Computed values

Within r2SCAN+D3, BeCH4Br2 (Aem2) is found to have a magnetic moment of 0.00 μB per formula unit.
Within DFT-r2SCAN, O<sub>14</sub>Ru<sub>3</sub>Sr<sub>6</sub> (P3, no. 143) is found to have a magnetic moment of 0.00 μB per formula unit.
Within DFT-PBE, Fe2CoNiB2 (Cm) (remark: another spin order may be lower) is found to have a magnetic moment of 5.17 μB per formula unit.
Within r2SCAN+rVV10, CsGa<sub>5</sub>Sb<sub>6</sub> (Pnn2, no. 34) is found to have a magnetic moment of 0.00 μB per formula unit.
I<sub>2</sub>O<sub>6</sub>Pt (P-1, no. 2) was studied in r2SCAN+D4, where its magnetic moment equals 0.00 μB per formula unit.
Co<sub>3</sub>Pd (P6<sub>3</sub>/mmc, no. 194) was studied in DFT-HSE06, where its magnetic moment equals 6.25 μB per formula unit.
Within r2SCAN+rVV10, HfP2S6 (Fdd2) is found to have a magnetic moment of 0.00 μB per formula unit.
Au<sub>4</sub>Nb<sub>3</sub>V (I4/mmm, no. 139) was studied in DFT-HSE06 (remark: another spin order may be lower), where its magnetic moment equals 0.89 μB per formula unit.
Within DFT-r2SCAN, Hg<sub>2</sub>MnTh<sub>6</sub> (P-62m, no. 189) is found to have a magnetic moment of 1.43 μB per formula unit.
Within r2SCAN+U+rVV10, GeO<sub>3</sub>Zr (R-3, no. 148) is found to have a magnetic moment of 0.00 μB per formula unit.
Within DFT-r2SCAN, BaCe<sub>2</sub>MnS<sub>5</sub> (I4/mcm, no. 140) is found to have a magnetic moment of 2.00 μB per formula unit.
HoInNi (P-62m, no. 189) was studied in DFT-r2SCAN (remark: 4f moments left out), where its magnetic moment equals 0.00 μB per formula unit.
NbVO5 (C2) was studied in r2SCAN+U, where its magnetic moment equals 0.00 μB per formula unit.
Within DFT-HSE06, Br<sub>4</sub>Cs<sub>2</sub>O<sub>2</sub>Pu (C2/m, no. 12) is found to have a magnetic moment of 2.00 μB per formula unit.
Within DFT-r2SCAN, Ca<sub>2</sub>Ge<sub>3</sub>Ir<sub>4</sub>Ni (P-4m2, no. 115) is found to have a magnetic moment of 0.3 μB per formula unit.
ilmenite-type MgMnO<sub>3</sub> was studied in r2SCAN+U, where its magnetic moment equals 3.0 μB per formula unit.
HgGa2Se3 (Pmma) was studied in DFT-r2SCAN, where its magnetic moment equals 0.00 μB per formula unit.
Within SCAN, Fe<sub>4</sub>Mn (I4/mmm, no. 139) (remark: another spin order may be lower) is found to have a magnetic moment of 13.91 μB per formula unit.
BiCo<sub>2</sub>O<sub>6</sub> (P-31m, no. 162) was studied in r2SCAN+rVV10, where its magnetic moment equals 1.37 μB per formula unit.
Cu18Sc17RhO36 (P-3m1) was studied in r2SCANh, where its magnetic moment equals 0.00 μB per formula unit.
GeSiO4 (P2/c) was studied in DFT-r2SCAN, where its magnetic moment equals 0.00 μB per formula unit.
hexagonal holmium manganite (P6<sub>3</sub>cm, no. 185) was studied in rVV10 (remark: in its own antiferromagnetic order; 4f moments left out), where its magnetic moment equals 0.00 μB per formula unit.
Within DFT-r2SCAN, Li<sub>2</sub>Mo<sub>2</sub>O<sub>10</sub>U (P-1, no. 2) is found to have a magnetic moment of 0.00 μB per formula unit.
Within DFT-HSE06, HfO<sub>12</sub>Pb<sub>4</sub>Ti<sub>3</sub> (I4mm, no. 107) is found to have a magnetic moment of 0.00 μB per formula unit.